Calculated properties

We ran r2SCAN+rVV10 on C9H6O8Pb2 (P-1) and found that its elastic constant (C24) is 6.3 GPa, its elastic constant (C25) is -1.7 GPa, its elastic constant (C26) is 16.8 GPa, its elastic constant (C34) is 4.4 GPa, its elastic constant (C35) is -14.2 GPa and its elastic constant (C36) is 3.3 GPa.
When Mn2Ge3O8 (C2/m) is calculated with r2SCAN+U, the elastic constant (C11) is 260 GPa, the elastic constant (C12) is 75.5 GPa, the elastic constant (C13) is 122 GPa, the elastic constant (C22) is 328 GPa, the elastic constant (C23) is 131 GPa and the elastic constant (C33) is 279 GPa.
We ran r2SCAN meta-GGA on PrNb3O9 (P21/c) and found that its elastic constant (C11) is 237 GPa, its elastic constant (C12) is 77.8 GPa, its elastic constant (C13) is 111 GPa, its elastic constant (C22) is 229 GPa, its elastic constant (C23) is 61.5 GPa and its elastic constant (C33) is 218 GPa.
We ran r2SCAN meta-GGA on Hf2FeSb (P2_1/m) and found that its elastic constant (C11) is 217 GPa, its elastic constant (C12) is 72.2 GPa, its elastic constant (C13) is 81.2 GPa, its elastic constant (C22) is 157 GPa, its elastic constant (C23) is 116 GPa and its elastic constant (C33) is 174 GPa.
We ran r2SCAN meta-GGA on Mg3PdGa3Si2 (P-62m) and found that its elastic constant (C11) is 141 GPa, its elastic constant (C12) is 59.2 GPa, its elastic constant (C13) is 56.6 GPa, its elastic constant (C33) is 137 GPa and its elastic constant (C44) is 40.6 GPa.
We ran r2SCAN+U on monoclinic trirutile CrTa2O6 and found that its elastic constant (C46) is -22.3 GPa.
When Mg6PtGa2 (P-62m) is calculated with r2SCAN meta-GGA, the elastic constant (C11) is 118 GPa, the elastic constant (C12) is 34.5 GPa, the elastic constant (C13) is 40.4 GPa, the elastic constant (C33) is 64.1 GPa and the elastic constant (C44) is 34.4 GPa.
When KCO2N5 (P2_1/c) is calculated with r2SCAN meta-GGA, the elastic constant (C46) is -2.7 GPa.
When MgHgTe2 (R3m) is calculated with r2SCAN+rVV10, the elastic constant (C11) is 63.6 GPa, the elastic constant (C12) is 32.9 GPa, the elastic constant (C13) is 27.5 GPa, the elastic constant (C33) is 62.4 GPa, the elastic constant (C44) is 11.2 GPa and the elastic constant (C14) is -5.4 GPa.
We ran r2SCAN+rVV10 on C22H32N2NiO10 (P1) and found that its elastic constant (C44) is 8.6 GPa, its elastic constant (C55) is 9.3 GPa, its elastic constant (C66) is 6.6 GPa, its elastic constant (C14) is -1.7 GPa, its elastic constant (C15) is -2.9 GPa and its elastic constant (C16) is -1.4 GPa.
We ran r2SCAN+rVV10 on BaCaLa2Se4 (P2/m) and found that its elastic constant (C44) is 48.7 GPa, its elastic constant (C55) is 49.2 GPa, its elastic constant (C66) is 35.5 GPa, its elastic constant (C15) is -21.1 GPa, its elastic constant (C25) is 21.4 GPa and its elastic constant (C35) is 0.9 GPa.
When Ba2AuHfSe5 (Cmc2_1) is calculated with r2SCAN+rVV10, the elastic constant (C44) is 11.4 GPa, the elastic constant (C55) is 34.8 GPa and the elastic constant (C66) is 28.0 GPa.
We ran r2SCAN meta-GGA on Ba4Ir3O10 (P2_1/c) and found that its elastic constant (C46) is 2.9 GPa.
When La5Ni4 (C2/m) is calculated with r2SCAN meta-GGA, the elastic constant (C44) is 11.3 GPa, the elastic constant (C55) is 19.1 GPa, the elastic constant (C66) is 14.3 GPa, the elastic constant (C15) is -0.1 GPa, the elastic constant (C25) is -0.3 GPa and the elastic constant (C35) is -3.8 GPa.
When CaPt2InGe (P4/nmm) is calculated with r2SCAN meta-GGA, the elastic constant (C11) is 126 GPa, the elastic constant (C12) is 75.6 GPa, the elastic constant (C13) is 108 GPa, the elastic constant (C33) is 173 GPa, the elastic constant (C44) is 31.7 GPa and the elastic constant (C66) is 8.1 GPa.
We ran r2SCAN meta-GGA on Cu2ZrSeS2 (C2/m) and found that its elastic constant (C44) is 13.8 GPa, its elastic constant (C55) is 35.0 GPa, its elastic constant (C66) is 21.0 GPa, its elastic constant (C15) is 15.3 GPa, its elastic constant (C25) is 13.1 GPa and its elastic constant (C35) is 15.0 GPa.
We ran r2SCAN+rVV10 on Sr3Y3MgS8 (R-3m) and found that its elastic constant (C11) is 120 GPa, its elastic constant (C12) is 36.0 GPa, its elastic constant (C13) is 45.3 GPa, its elastic constant (C33) is 107 GPa, its elastic constant (C44) is 51.4 GPa and its elastic constant (C14) is -18.2 GPa.
We ran r2SCAN meta-GGA on V3NiRu4 (I4/mmm) and found that its elastic constant (C11) is 437 GPa, its elastic constant (C12) is 167 GPa, its elastic constant (C13) is 199 GPa, its elastic constant (C33) is 372 GPa, its elastic constant (C44) is 124 GPa and its elastic constant (C66) is 95.8 GPa.
We ran r2SCAN meta-GGA on TiFeRh6 (P4/mmm) and found that its elastic constant (C11) is 452 GPa, its elastic constant (C12) is 102 GPa, its elastic constant (C13) is 193 GPa, its elastic constant (C33) is 363 GPa, its elastic constant (C44) is 173 GPa and its elastic constant (C66) is 87.8 GPa.
We ran r2SCAN meta-GGA on Y6GeC2S3 (C2/m) and found that its elastic constant (C46) is -5.5 GPa.
When SrCa3Pt2 (Pmc2_1) is calculated with r2SCAN meta-GGA, the elastic constant (C11) is 61.3 GPa, the elastic constant (C12) is 42.0 GPa, the elastic constant (C13) is 36.7 GPa, the elastic constant (C22) is 74.6 GPa, the elastic constant (C23) is 32.3 GPa and the elastic constant (C33) is 69.3 GPa.
We ran r2SCAN meta-GGA on CaPt3Si2 (C2/m) and found that its elastic constant (C44) is 75.9 GPa, its elastic constant (C55) is 55.3 GPa, its elastic constant (C66) is 71.2 GPa, its elastic constant (C15) is 9.9 GPa, its elastic constant (C25) is -4.6 GPa and its elastic constant (C35) is -18.8 GPa.
We ran r2SCAN meta-GGA on Mg2Rh3Sn2 (R3m) and found that its elastic constant (C11) is 220 GPa, its elastic constant (C12) is 94.7 GPa, its elastic constant (C13) is 82.2 GPa, its elastic constant (C33) is 208 GPa, its elastic constant (C44) is 51.3 GPa and its elastic constant (C14) is -2.7 GPa.
When SrZr3O4F6 (Fm-3m) is calculated with r2SCAN meta-GGA, the elastic constant (C11) is 253 GPa, the elastic constant (C12) is 129 GPa and the elastic constant (C44) is 73.7 GPa.
We ran r2SCAN meta-GGA on Sr2AgCuO4 (P4/mmm) and found that its elastic constant (C11) is 278 GPa, its elastic constant (C12) is 102 GPa, its elastic constant (C13) is 38.2 GPa, its elastic constant (C33) is 157 GPa, its elastic constant (C44) is 38.5 GPa and its elastic constant (C66) is 66.0 GPa.
We ran r2SCAN meta-GGA on YSc3 (Imm2) and found that its elastic constant (C11) is 96.7 GPa, its elastic constant (C12) is 20.2 GPa, its elastic constant (C13) is 39.2 GPa, its elastic constant (C22) is 107 GPa, its elastic constant (C23) is 20.0 GPa and its elastic constant (C33) is 97.8 GPa.
When La4Ag2InGa (R-3m) is calculated with r2SCAN meta-GGA, the elastic constant (C11) is 71.7 GPa, the elastic constant (C12) is 50.1 GPa, the elastic constant (C13) is 34.8 GPa, the elastic constant (C33) is 86.7 GPa, the elastic constant (C44) is 15.2 GPa and the elastic constant (C14) is -2.4 GPa.
We ran r2SCAN meta-GGA on K2Mg(H2P2O7)2·2H2O (P-1) and found that its elastic constant (C44) is 12.3 GPa, its elastic constant (C55) is 8.3 GPa, its elastic constant (C66) is 9.6 GPa, its elastic constant (C14) is 0.4 GPa, its elastic constant (C15) is 3.4 GPa and its elastic constant (C16) is 5.9 GPa.
When MgZn4Ga5 (C2/m) is calculated with r2SCAN meta-GGA (remark: elastically unstable), the elastic constant (C11) is 92.0 GPa, the elastic constant (C12) is 36.1 GPa, the elastic constant (C13) is 49.8 GPa, the elastic constant (C22) is 102 GPa, the elastic constant (C23) is 58.6 GPa and the elastic constant (C33) is 99.3 GPa.
When Y3Cu2Sn4 (C2/m) is calculated with r2SCAN meta-GGA, the elastic constant (C44) is 39.9 GPa, the elastic constant (C55) is 28.5 GPa, the elastic constant (C66) is 61.2 GPa, the elastic constant (C15) is -1.2 GPa, the elastic constant (C25) is 17.2 GPa and the elastic constant (C35) is -11.4 GPa.
When LaAgGa (Imm2) is calculated with r2SCAN meta-GGA, the elastic constant (C11) is 135 GPa, the elastic constant (C12) is 37.3 GPa, the elastic constant (C13) is 50.4 GPa, the elastic constant (C22) is 92.8 GPa, the elastic constant (C23) is 44.2 GPa and the elastic constant (C33) is 107 GPa.
When Ba2MnS4 (Pnma) is calculated with r2SCAN+rVV10, the elastic constant (C11) is 85.3 GPa, the elastic constant (C12) is 32.4 GPa, the elastic constant (C13) is 31.4 GPa, the elastic constant (C22) is 76.2 GPa, the elastic constant (C23) is 22.5 GPa and the elastic constant (C33) is 60.6 GPa.